* Cs₂CuSb in Cmcm: HSEsol cell volume 622.4 Å³, number of formula units Z 4
* CdPbRb₂Te₄ in I4̄2m: r2SCAN conventional cell volume (16 atoms) 604.5 Å³, volume per atom 37.78 Å³
* Ge₂Se in P2₁/m: rVV10 cell volume 155.4 Å³, number of atoms in the cell 6
* ScInS2 in R3m: r2SCAN cell volume (hexagonal axes) 272.5 Å³, number of formula units Z 3
* Te₂TlY in P6₃/mmc: r2SCAN+rVV10 unit cell volume (8 atoms) 274.6 Å³
* Y3Zn2Al4 in C2/m: r2SCAN cell volume (18 atoms) 373.3 Å³
* WRu2B5 in P3m1: r2SCAN unit cell volume (Z = 1) 75.52 Å³
* Pt₅V in Cmmm: PBEsol unit cell volume 175.3 Å³, number of atoms in the cell 12, volume per atom 14.61 Å³
* AlAs₂Ga₂N in Imm2: r2SCAN cell volume 216.8 Å³, number of formula units Z 2, volume per atom 18.06 Å³
* TiW₂ in Cmmm: EAM (force field) unit-cell volume (Z = 4) 196.4 Å³, volume per atom 16.37 Å³
* F₆FeGeRb₂ in Immm: r2SCAN+U unit-cell volume 318.2 Å³, number of formula units Z 2
* L10 NiPt in P4/mmm: LDA (remark: doubtful) cell volume V (Z = 1) 24.85 Å³
* RhS₄V in Ima2: r2SCAN+rVV10 volume of the conventional unit cell 421.9 Å³, number of atoms in the cell 24
* AgBi₂Y in P4/nmm: r2SCAN volume of the conventional unit cell (8 atoms) 211.6 Å³
* Ba₅PdSe₄ in I4/mmm: r2SCAN+rVV10 cell volume V (20 atoms) 711.6 Å³
* Al₂NaO₆Ta in R3̄: BEEF-vdW conventional cell volume (hexagonal axes, Z = 3) 339.7 Å³, volume per atom 11.32 Å³